Computed values

At the r²SCAN level, the In(Zn) defect (next to 4 Ta and 8 Zn) in Zn2CuTa (P4mm, no. 99) (1/16 substitution) shows a substitutional energy of 0.46 eV.